PtGeNi2Si4 [P2/m] by LDA -> unit-cell volume (Z = 1) 112.6 Å³, volume per atom 14.08 Å³
α-quartz-type gallium arsenate by r2SCAN -> conventional cell volume 247.5 Å³, number of atoms in the cell 18
Cs3Sn2I4Br3 [Imm2] by r²SCAN+rVV10 -> unit cell volume 1082 Å³, number of atoms in the cell 24
HgZn2S2Se [Imm2] by Stillinger-Weber (force field) -> cell volume 269.3 Å³, number of atoms in the cell 12
Ir2NiSi6 [Immm] by PET-OMat-S (machine-learned potential) -> unit cell volume 267.1 Å³, number of atoms in the cell 18
YZnFeO4 [R3m] by PET-OMat-S (machine-learned potential) -> unit cell volume (hexagonal axes) 270.9 Å³, number of atoms in the cell 21, volume per atom 12.90 Å³
Sr2Ca3V3O13 [P-6] by r²SCAN+rVV10 -> unit cell volume 595.6 Å³, number of atoms in the cell 42, volume per atom 14.18 Å³
NaMnVO4 [R-3] by r²SCAN+U -> cell volume V (hexagonal axes) 606.5 Å³, number of formula units Z 6
Zn5N3 [C2/m] by r2SCAN -> unit-cell volume (32 atoms) 413.8 Å³
mercurous fluoride [P6_3mc] by rev-vdW-DF2 -> volume of the unit cell 70.57 Å³, number of atoms in the cell 4
Ca2Cu2SiGe [P-6m2] by HISS (remark: doubtful: it relaxed to a cell whose proportions differ from the given one's by over 8%) -> unit-cell volume 125.3 Å³, number of formula units Z 1
CsBi2CuCl8 [P-1] by r²SCAN+rVV10 -> cell volume 367.1 Å³, number of formula units Z 1
YFe2 [Fd-3m] by MS-B86bl (remark: doubtful) -> cell volume V (24 atoms) 388.8 Å³
Sr5CoP4 [P2_1] by r2SCAN -> unit-cell volume 576.2 Å³, number of atoms in the cell 20
ZrPdSi [P-62m] by r²SCAN+rVV10 -> conventional cell volume 147.1 Å³, number of atoms in the cell 9, volume per atom 16.34 Å³
LiFe2Ga [I4/mmm] by r2SCAN -> unit cell volume (Z = 2) 98.48 Å³
SrRuS3 [Imma] by PBEsol -> unit-cell volume (Z = 4) 394.4 Å³
HZO [P2_1/c] by PBEsol -> volume of the conventional unit cell 150.4 Å³, number of atoms in the cell 12
AcTa2O6 [P4/mmm] by r2SCAN -> cell volume (9 atoms) 128.2 Å³
SrMg2 Laves phase by PET-OMat-S (machine-learned potential) -> conventional cell volume (Z = 4) 372.7 Å³
MoTcCl7 [P1] by r²SCAN+rVV10 -> conventional cell volume 204.6 Å³, number of formula units Z 1
CrPt [Pmma] by r2SCAN -> cell volume V (4 atoms) 58.04 Å³
NS2 [P42nm] by MACE-MPA-0+D3(BJ) (machine-learned potential) -> cell volume 471.8 Å³, number of atoms in the cell 24, volume per atom 19.66 Å³
TcC [P-6m2] by r2SCAN -> conventional cell volume (Z = 1) 19.54 Å³